Computed values

Nb6Co7As7 in R3; DFT-r2SCAN; cell volume per atom: 16 Å³/atom
Ti<sub>2</sub>LaO<sub>5</sub>F in Pnma, orthorhombic; DFT-r2SCAN; formation energy from the elements: -3.6 eV atom⁻¹
NaRe3O2N4 in C2/c; DFT-r2SCAN; formation energy from the elements: -0.7 eV atom⁻¹
Bi2Te2Se in R3m, sheet, 2 layers; PET-MAD-S 1.6+D3(BJ) (machine-learned potential); cleavage energy: 0.4 J/m2
Sr2Sb2O7 in Imma; DFT-HSE06; cell volume per atom: 14 Å³/atom
CaYAl2Si2 in P63/mmc; a learned potential, which relaxed it where DFT didn't; MLIP equilibrium volume V<sub>0</sub>: 20.69 Å³/atom; formation energy after relaxation with a machine-learned potential only: -0.497 eV atom⁻¹; energy above the convex hull after relaxation with a machine-learned potential alone: 39 meV/atom
AlBNAs in R3m, rhombohedral; PBE+rVV10L (remark: without LO-TO splitting); top zone-centre optical mode: 846 cm⁻¹
rhombohedral LaAlO3 in R-3c, temperature: 300, grain: 20; DFT-PBEsol; phonon thermal conductivity κ<sub>ph</sub> in the best heat-conducting direction at room temperature (Boltzmann transport, PBEsol functional): 9.29 W/m·K; orientation-averaged κ<sub>ph</sub> at room temperature with all elements monoisotopic, from PBEsol Boltzmann transport: 7.94 W/m·K; four-phonon scattering fraction for heat-carrying phonons at room temperature (BTE, PBEsol): 11 %; phonon mean free path at 50% cumulative lattice thermal conductivity at room temperature (BTE, PBEsol): 3.4 nm
Sc<sub>2</sub>Ni<sub>3</sub>S<sub>2</sub> in R-3m, rhombohedral; MACE-MPA-0 (machine-learned potential); lowest q = 0 optical phonon frequency ν<sub>opt</sub> (minus sign if imaginary): -102.9 cm⁻¹
CdAg<sub>2</sub>Pd in P4/mmm, tetragonal; DFT-r2SCAN; total magnetic moment per atom: 0.0 μ_B/atom
NbScO<sub>4</sub> in Cm, monoclinic; r²SCAN+U; ρ: 4.05 g/cm³
V<sub>2</sub>O<sub>5</sub> in Fdd2, orthorhombic; r²SCAN+rVV10; total magnetic moment per atom: 0.0 μ_B/atom
Ti<sub>2</sub>InNaO<sub>6</sub> in Pmc2<sub>1</sub>, orthorhombic; DFT-r2SCAN; formation energy from the elements: -2.8 eV atom⁻¹
SiS2 in F222; r²SCANh; calculated E<sub>g</sub>: 3.0 eV
antifluorite Li<sub>2</sub>Se, under uniaxial strain of +2% in the [111] direction; DFT-PBEsol; energy relative to the unstrained structure: 1.433 meV/atom; stress along the uniaxial loading direction (positive for tension): 1.276 GPa
LiHS in P2<sub>1</sub>3, cubic; DFT-r2SCAN; total magnetic moment per atom: 0.0 μ_B/atom